* C4H3AgN2O [P21/c]: r²SCAN+rVV10 hydrostatic pressure coefficient of the energy gap -112 meV/GPa, theoretical V(dE_g/dV) 2.95 eV, theoretical aV (lowest direct gap) 2.67 eV, modulus of hydrostatic compression 26.3 GPa
* C12H14N2O6P2Zn [P-1]: r²SCAN+rVV10 hydrostatic pressure coefficient of the energy gap -21.5 meV/GPa, theoretical V(dE_g/dV) 0.47 eV, theoretical aV (lowest direct gap) -0.01 eV, modulus of hydrostatic compression 21.7 GPa
* monoclinic Fe₂F₅·2H₂O [C2/c, no. 15]: r²SCAN+U hydrostatic pressure coefficient of the energy gap -34.0 meV/GPa, theoretical V(dE_g/dV) 1.89 eV, theoretical aV (lowest direct gap) 1.90 eV, slope of ln(magnetic moment) vs. ln(volume) 0.02, modulus of hydrostatic compression 55.5 GPa
* orthorhombic CuTa₂O₆: r2SCAN hydrostatic pressure coefficient of the energy gap 0.2 meV/GPa, theoretical V(dE_g/dV) -0.05 eV, slope of ln(magnetic moment) vs. ln(volume) 0.13, modulus of hydrostatic compression 195 GPa
* orthorhombic Zn₂GaTaN₄ [Pmn2₁, no. 31]: r2SCAN hydrostatic pressure coefficient of the energy gap 28.6 meV/GPa, theoretical V(dE_g/dV) -4.93 eV, theoretical aV (lowest direct gap) -5.70 eV, modulus of hydrostatic compression 172 GPa
* CaNb2O6 [Pbam]: r2SCAN hydrostatic pressure coefficient of the energy gap 5.3 meV/GPa, theoretical V(dE_g/dV) -0.61 eV, theoretical aV (lowest direct gap) 0.98 eV, modulus of hydrostatic compression 115 GPa
* SrLaCuTe2Se [Cmcm]: r²SCAN+rVV10 hydrostatic pressure coefficient of the energy gap -42.1 meV/GPa, theoretical V(dE_g/dV) 1.94 eV, theoretical aV (lowest direct gap) 1.01 eV, modulus of hydrostatic compression 46.0 GPa
* monoclinic CaLaGa₃OS₆ [P2₁, no. 4]: r2SCAN hydrostatic pressure coefficient of the energy gap 24.4 meV/GPa, theoretical V(dE_g/dV) -1.48 eV, theoretical aV (lowest direct gap) -0.94 eV, modulus of hydrostatic compression 60.9 GPa